{"formula": "Ti3CN2", "sg": "P-3m1", "xc": "PBEsol", "unit cell volume (Z = 1) [Å³]": 56.95}